DFT results

LaHf3As4 (lanthanum hafnium arsenide) (P6_3/mmc) was studied in r2SCAN+rVV10, where its unit cell volume (16 atoms) equals 347.8 Å³.